DFT results

Pnma ScAlO3(001) on P21/m HfS3(001) | r2SCAN+rVV10 with HSE06 band edges | valence offset (film less substrate) -0.38 eV | conduction offset (film less substrate) 4.22 eV
K$_2$PtS$_2$(011) on a Te(10$\bar{1}$0) substrate | r2SCAN+rVV10 with HSE06 band edges | valence offset (film less substrate) -0.502 eV | conduction offset (film less substrate) 1.49 eV
hexagonal MoTe$_2$(0001) on a RbLuS$_2$(0001) substrate | r2SCAN+rVV10 with HSE06 band edges | valence offset (film less substrate) -0.599 eV | conduction offset (film less substrate) -2.62 eV
Pa-3 MgTe2(110) on P-4m2 AlInAs2(100) [zincblende (110)] | r2SCAN+rVV10 with HSE06 band edges | valence offset (film less substrate) -0.32 eV | conduction offset (film less substrate) 0.02 eV
HfO$_2$(010) (Pbca) on a CaCN$_2$(01$\bar{1}$2) substrate | r2SCAN+rVV10 with HSE06 band edges | valence offset (film less substrate) -1.32 eV | conduction offset (film less substrate) -0.16 eV
KNbO$_3$(010) on a PbZrO$_3$(001) substrate | r2SCAN+rVV10 with HSE06 band edges | valence offset (film less substrate) -2.66 eV | conduction offset (film less substrate) -2.90 eV
triclinic HfZrO$_4$(001) [baddeleyite (001)] on a Ba$_2$ZrS$_4$(001) substrate | r2SCAN+rVV10 with HSE06 band edges | valence offset (film less substrate) -1.76 eV | conduction offset (film less substrate) 2.25 eV
ScAlN$_2$(010) [wurtzite (10-10)] on a Ca$_4$As$_2$O(001) substrate | r2SCAN+rVV10 with HSE06 band edges | valence offset (film less substrate) -1.93 eV | conduction offset (film less substrate) 0.42 eV
Ga$_2$AsP(112) [zincblende (110)] on an AlGaAs$_2$(100) [zincblende (110)] substrate, lattice match 4 | r2SCAN+rVV10 with dielectric-dependent hybrid r2SCAN band edges (remark: not checked against measurements) | valence offset (film less substrate) 0.10 eV | conduction offset (film less substrate) 0.09 eV
cubic CdS(110) on a CuInSe$_2$(110) substrate | HSE | valence offset (film less substrate) -1.22 eV [lab value: the interface of CdS with CuInSe2: valence band offset 0.8 eV (in size, core-level XPS)]
Al$_4$C$_3$(0001) on a RbDyO$_2$(0001) substrate | r2SCAN+rVV10 with HSE06 band edges (remark: 4f levels left out) | valence offset (film less substrate) -1.56 eV | conduction offset (film less substrate) -4.45 eV
SrMg$_2$As$_2$(0001) on a CdTe(111)B substrate | r2SCAN+rVV10 with HSE06 band edges | valence offset (film less substrate) 0.83 eV | conduction offset (film less substrate) 1.40 eV
Li$_2$Te(111) on a Sb$_2$Se$_3$(100) substrate | r2SCAN+rVV10 with HSE06 band edges | valence offset (film less substrate) 0.53 eV | conduction offset (film less substrate) 2.11 eV
InAs(110) on an AlInAs$_2$(100) [zincblende (110)] substrate | r2SCAN+rVV10 with dielectric-dependent hybrid r2SCAN band edges (remark: not checked against measurements) | valence offset (film less substrate) 0.27 eV | conduction offset (film less substrate) -1.03 eV
Tl2PtCl6(111) [Fm-3m] covered by Te(10-10) [P3_121] | r2SCAN+rVV10 with HSE06 band edges | valence offset (film less substrate) 2.31 eV | conduction offset (film less substrate) 0.157 eV
tetragonal PbTiO$_3$(210) on a Mg$_3$NF$_3$(100) substrate | r2SCAN+rVV10 with HSE06 band edges | valence offset (film less substrate) 0.403 eV | conduction offset (film less substrate) -2.22 eV
R-3m Bi2Te2Se(0001) on P4mm PbTiO3(100) | r2SCAN+rVV10 with HSE06 band edges | valence offset (film less substrate) 0.285 eV | conduction offset (film less substrate) -2.28 eV
GaAs(110) on a KTaO$_3$(110) substrate, lattice match 3 | r2SCAN+rVV10 with HSE06 band edges | valence offset (film less substrate) 3.39 eV | conduction offset (film less substrate) 1.27 eV
Pnnm CaCl2(100) on I4/mmm BaO2(110) | r2SCAN+rVV10 with HSE06 band edges | valence offset (film less substrate) -2.56 eV | conduction offset (film less substrate) 0.623 eV
RuGa$_2$(111) on a Bi$_2$Al$_4$O$_9$(010) substrate | r2SCAN+rVV10 with HSE06 band edges | valence offset (film less substrate) 2.86 eV | conduction offset (film less substrate) -0.41 eV
LaOCl(001) on an AlGaAs$_2$(001) [zincblende (100)] substrate | r2SCAN+rVV10 with HSE06 band edges | valence offset (film less substrate) -3.04 eV | conduction offset (film less substrate) 0.81 eV
cubic LaAlO$_3$(110) on a VS$_4$(010) substrate | r2SCAN+rVV10 with HSE06 band edges | valence offset (film less substrate) -2.08 eV | conduction offset (film less substrate) 1.23 eV
Fm-3m CsF(100) on P63/mmc MoTe2(0001) | r2SCAN+rVV10 with HSE06 band edges | valence offset (film less substrate) -1.99 eV | conduction offset (film less substrate) 4.15 eV
NdOBr(001) on a Zn$_2$SnO$_4$(010) [spinel (110)] substrate | r2SCAN+rVV10 with HSE06 band edges (remark: 4f levels left out) | valence offset (film less substrate) -1.56 eV | conduction offset (film less substrate) 1.12 eV